First-principles data

According to HSE06 hybrid DFT, Bi2MgMnO6 (P21/c) has a calculated energy gap of 2.42 eV.